Simulation summary

Task: estimate the r2SCAN result for amorphous Al<sub>0.58</sub>Si<sub>0.42</sub>O<sub>0.909</sub>N<sub>0.534</sub> (remark: a learned potential made the glass).
Answer: ε(0) 8.498